First-principles data

Task: estimate the r2SCANh result for Zn12Mo11SeO48 (C2).
Answer: net moment 0.00 μB per formula unit

Task: estimate the r2SCAN-L result for MnNi6Cd (P-6m2) (remark: another spin order may be lower).
Answer: total spin moment 6.72 μB per formula unit

Task: estimate the AM05 result for FeCrAs (P4/nmm, No. 129) (remark: doubtful; another spin order may be lower).
Answer: net magnetic moment per formula unit 0.95 μB

Task: estimate the GGA-PBEsol result for MoTi4Te4 (I4/m, No. 87).
Answer: net magnetic moment 0.00 μB per formula unit

Q: What does HSE give for PrH3O3 (P6_3/m, No. 176) (remark: other calculations of this phase find no net moment)?
A: The magnetic moment is 2.00 μB/formula unit.

Task: estimate the r²SCAN result for SnZrO3 (P2_1/c, No. 14).
Answer: total magnetic moment 0.00 μB/formula unit

Task: estimate the r²SCAN result for VWO4 (Cmmm, No. 65).
Answer: magnetic moment 2.18 μB/formula unit

Q: What does r²SCAN give for Zr7O2N6 (P6_3/mmc, No. 194)?
A: The net magnetic moment per formula unit is 0.00 μB.

Q: What does r2SCAN+rVV10 give for HfTiCrN3 (P3m1, No. 156)?
A: The total spin moment per formula unit is 0.00 μB.

Task: estimate the GGA-PBE result for Ag2CoAl (Fm-3m) (remark: another spin order may be lower).
Answer: magnetic moment per formula unit 1.35 μB

Q: What does vdW-DF3-opt2 give for InMgKS3 (Cmcm, No. 63)?
A: The net moment is 0.00 μB per formula unit.

Q: What does GGA-PBE give for CaIr2P2 (P3121)?
A: The net moment is 0.00 μB per formula unit.

Q: What does r2SCAN+rVV10 give for Lu3CsO5 (P-6m2, No. 187)?
A: The total magnetic moment is 0.00 μB/formula unit.

Task: estimate the r2SCAN+rVV10 result for Zr2GeAsTe2 (P-4m2).
Answer: magnetic moment per formula unit 0.00 μB

Q: What does vdW-DF2 give for OH2BrCl3 (Cm, No. 8)?
A: The total spin moment is 0.00 μB/formula unit.

Task: estimate the TASK result for TiHfFeLiO6 (R3, No. 146) (remark: another spin order may be lower).
Answer: total magnetic moment per formula unit 5.0 μB

Task: estimate the r2SCAN+U result for VCaO3 (P2_1/c, No. 14).
Answer: magnetic moment 1.0 μB per formula unit

Q: What does r²SCAN give for V4Mo3Ni (P4/mmm) (remark: another spin order may be lower)?
A: The magnetic moment is 1.57 μB/formula unit.

Task: estimate the r²SCAN result for BiSn2Ca2Na (P4/mmm, No. 123).
Answer: magnetic moment per formula unit 0.00 μB

Q: What does r²SCAN give for Rb3SbS4 (I-43m, No. 217)?
A: The total magnetic moment per formula unit is 0.00 μB.

Task: estimate the HSE result for Ni3CoYb2Si4 (C222, No. 21) (remark: another spin order may be lower).
Answer: net moment per formula unit 2.42 μB

Task: estimate the BEEF-vdW result for Cu7Ni5 (Cmmm, No. 65).
Answer: total spin moment 1.11 μB/formula unit

Q: What does r²SCAN give for FeCoKSe2 (I-4m2, No. 119) (remark: the magnetic order is undecided)?
A: The net magnetic moment is 0.00 μB/formula unit.

Q: What does HSE give for PaLuCeO6 (Cmcm, No. 63)?
A: The total spin moment is 0.00 μB/formula unit.

Task: estimate the GGA-PBEsol result for Pt2FeV (P4/mmm, No. 123) (remark: doubtful; other calculations of this phase find no net moment).
Answer: magnetic moment 0.93 μB per formula unit

Q: What does r²SCAN give for Heusler FeCo2In (Fm-3m)?
A: The magnetic moment per formula unit is 5.54 μB.

Task: estimate the r²SCAN result for YAg2Te2I (R3m, No. 160).
Answer: magnetic moment per formula unit 0.00 μB

Q: What does r2SCAN+rVV10 give for URbOCl4 (C2/m, No. 12)?
A: The net magnetic moment per formula unit is 0.00 μB.

Q: What does r²SCAN give for Ni8CrSi2 (Immm, No. 71)?
A: The magnetic moment is 0.00 μB/formula unit.

Task: estimate the r2SCAN+rVV10 result for GaSiSbSe (R3m, No. 160).
Answer: total spin moment 0.00 μB/formula unit

Task: estimate the r2SCAN+rVV10 result for AcSr4AsSe4 (P2_1/m, No. 11).
Answer: net magnetic moment 0.00 μB/formula unit

Q: What does r²SCAN give for Fe6TiZrSc (I-4m2, No. 119)?
A: The net moment is 10.28 μB per formula unit.